First-principles data

Task: estimate the PET-OMat-S (machine-learned potential) result for a Nb atom occupying a Zr lattice site (site 3 of 3) in HfZr5In6 in #71 (1 in every 15 substituted).
Answer: substitution energy 0.7 eV

Q: What does r2SCAN give for Zr2Pt3Ga5 in #36?
A: The ΔHf is -0.9 eV per atom.

Task: estimate the r²SCAN+rVV10+SOC result for a neutral vacancy on the Hf sublattice (next to 3 Hf, 1 Nb and 12 V) in Hf3NbV8 in #8 (36-atom supercell, elemental reference states) (remark: doubtful: it includes the strain energy of another functional's geometry).
Answer: E_form 4.1 eV

Task: estimate the r²SCAN+rVV10 result for UHTeI in R3m.
Answer: orbital-resolved DOS at EF for U 6d (eV⁻¹ per U atom) 0.047, orbital-resolved DOS at EF for U 5f (eV⁻¹ per U atom) 0.22, orbital-resolved DOS at EF for H 1s (eV⁻¹ per H atom) 0.00, orbital-resolved DOS at EF for Te 5s (eV⁻¹ per Te atom) 0.001, orbital-resolved DOS at EF for Te 5p (eV⁻¹ per Te atom) 0.044 and orbital-resolved DOS at EF for I 5p (eV⁻¹ per I atom) 0.001

Task: estimate the HSE06 + spin-orbit coupling result for Ba2Mg2Sb3 in #12.
Answer: S (undoped, τ ∝ 1/DOS, 600 K) 73 μV/K and S (undoped, τ ∝ 1/DOS, 900 K) 95 μV/K

Q: What does r²SCAN+rVV10 give for Ba2LaAlTe5 in #36?
A: The calculated aV (lowest direct gap) is 1.65 eV and the modulus of hydrostatic compression is 30.5 GPa.

Task: estimate the r²SCAN+U result for CuMgAuO4 in Imma.
Answer: calculated smallest valence-to-conduction band separation at the same k-point 0.53 eV, calculated band gap with SOC 0.10 eV and calculated smallest direct gap including spin–orbit coupling (SOC) 0.49 eV

Q: What does r²SCAN+rVV10 shifted to the HSE06 gap give for KPb2Cl5 in #14?
A: The direct absorption onset at α = 1 μm⁻¹ is 4.76 eV, the calculated absorption threshold measured from the band-gap energy is 0.17 eV, the direct absorption onset at α = 10 μm⁻¹ is 4.96 eV, the direct optical absorption coefficient α at λ = 589 nm is 0.00 per μm and the maximum theoretical PV efficiency for a 0.5-micrometer-thick absorber (direct absorption only) is 0.0 %.